Simulation summary

## amorphous Fe60Ni21Zr19
r2SCAN meta-GGA results
remark: a learned potential made the glass
density: 7.690 g/cm³
mean coordination: 12.495
mean bond length: 2.690 Å
formation energy: -0.018 eV/atom